{"formula": "CsDyZnTe3", "sg": "Cmcm", "xc": "HSE06", "remark": "4f levels left out", "calculated band gap [eV]": 2.1, "lab value": "band gap 2.12 eV (approximate value)"}
{"formula": "NbMo3B4", "sg": "Amm2", "xc": "r2SCAN", "ω_p [eV]": 5.06, "v_F,rms [×10⁵ m/s]": 5.19, "product of electrical resistivity ρ and carrier mean free path λ [×10⁻¹⁶ Ω m²]": 11.0, "smallest principal plasma frequency [eV]": 5.03, "maximum plasma frequency [eV]": 5.08, "ρλ along the most favorable axis [×10⁻¹⁶ Ω m²]": 10.5}